DFT results

Formula; Space group; Method; Remark; Result
cubic Cu4I3Cl; P-43m; DFT (LDA); -; "conventional cell volume 192.6 Å³; number of formula units Z 1; volume per atom 24.08 Å³"
tetragonal MnCoAl2; P4/mmm; DFT-r2SCAN; -; "conventional cell volume 49.60 Å³; number of atoms in the cell 4"
orthorhombic LaAgGa2; Cmcm; DFT-PBEsol; -; "conventional cell volume 329.4 Å³; number of atoms in the cell 16"
rhombohedral AgSbO3; R-3c; DFT-PBE; doubtful; conventional cell volume (hexagonal axes, 30 atoms) 374.1 Å³
HfMnSi2; Pbam; DFT-r2SCAN; -; conventional cell volume (48 atoms) 689.8 Å³
trigonal CrAsO3; P-31c; r²SCAN+rVV10; -; "conventional cell volume 257.4 Å³; number of atoms in the cell 20; volume per atom 12.87 Å³"
Sr3Cu2O5; Cmmm; DFT-r2SCAN; -; "conventional cell volume 276.0 Å³; number of atoms in the cell 20"
tetragonal Mn3O4; I41/amd; optB86b-vdW; -; conventional cell volume (28 atoms) 307.7 Å³
CoNiSi2; Pmn21; DFT-PBE; -; "conventional cell volume 95.70 Å³; number of atoms in the cell 8"
monoclinic RhCu; Cm; PET-OMat-S (machine-learned potential); -; "conventional cell volume 210.5 Å³; number of formula units Z 8"
Ba2TaO4; I4/mmm; MACE-MPA-0 (machine-learned potential); -; "conventional cell volume 236.6 Å³; number of atoms in the cell 14; volume per atom 16.90 Å³"
trigonal W2CuSn; P3; DFT-r2SCAN; -; conventional cell volume (Z = 20) 1522 Å³
Zr2Se; Pnnm; r²SCAN+rVV10; -; conventional cell volume (Z = 12) 722.9 Å³
rhombohedral CoNiGe4; R-3m; DFT-PBEsol; -; "conventional cell volume (hexagonal axes) 266.2 Å³; number of atoms in the cell 18; volume per atom 14.79 Å³"
tetragonal GdPaMn4Si4; P4/mmm; DFT-r2SCAN; -; "conventional cell volume 166.7 Å³; number of atoms in the cell 10"
CsBeBr2Cl; Cmc21; DFT-PBEsol; -; "conventional cell volume 639.0 Å³; number of formula units Z 4"
hexagonal WTaS4; P-6m2; rev-vdW-DF2; -; "conventional cell volume 111.9 Å³; number of formula units Z 1"
hexagonal TaMoSe2Te2; P-6m2; PBE+D3(BJ); -; "conventional cell volume 133.8 Å³; number of formula units Z 1"
Nb2WMo5; Imm2; MACE-MPA-0 (machine-learned potential); -; "conventional cell volume 261.3 Å³; number of formula units Z 2"
orthorhombic PtSnTe; Pca21; DFT-PBE; -; "conventional cell volume 286.4 Å³; number of formula units Z 4"
rhombohedral Pt2NiSi3; R3m; DFT-PBEsol; -; "conventional cell volume (hexagonal axes, 18 atoms) 273.8 Å³; volume per atom 15.21 Å³"
monoclinic Y4CoTe; P21/m; r²SCAN+rVV10; -; conventional cell volume (12 atoms) 324.7 Å³
orthorhombic BaAg3Pb; Fmm2; DFT-PBEsol; -; conventional cell volume (20 atoms) 520.3 Å³
Al4SeS3; Pm; SevenNet-l3i5 (machine-learned potential); doubtful: it relaxed to a cell whose proportions differ from the given one's by over 8%; "conventional cell volume 193.6 Å³; number of atoms in the cell 8; volume per atom 24.20 Å³"
cubic Ba3GeSe4; Pm-3m; DFT-PBEsol; -; "conventional cell volume 260.7 Å³; number of atoms in the cell 8; volume per atom 32.59 Å³"
AgAl3; Pmmn; OFR2; -; "conventional cell volume 128.1 Å³; number of atoms in the cell 8; volume per atom 16.01 Å³"
cubic CdO; Fm-3m; DFT-PBEsol; -; "conventional cell volume 104.3 Å³; number of formula units Z 4"
hexagonal Co3Rh5; P-6m2; DFT-r2SCAN; -; "conventional cell volume (8 atoms) 103.2 Å³; volume per atom 12.90 Å³"
monoclinic YCuW2O8; P2/c; DFT-r2SCAN; -; "conventional cell volume 292.8 Å³; number of atoms in the cell 24; volume per atom 12.20 Å³"
cubic VGe; P213; DFT-r2SCAN; -; "conventional cell volume (8 atoms) 113.5 Å³; volume per atom 14.19 Å³"
trigonal Cd6SSeTe4; P3m1; Stillinger-Weber (force field); -; "conventional cell volume (Z = 1) 375.0 Å³; volume per atom 31.25 Å³"
Fr2HgF2Cl2; I4/mmm; DFT-HSE06; -; conventional cell volume (14 atoms) 417.2 Å³